At the r2SCAN level, Sn₂PdSr (space group Cmcm) (remark: metallic, and in good metals electrons carry most of the heat) shows a bulk over shear modulus of 2.50, a longitudinal sound speed of 3.46 km/s, a transverse sound speed of 1.77 km/s, a mean sound speed of 1.98 km/s, a Debye temperature of 200 K and a minimum lattice thermal conductivity of 0.45 W/(m K).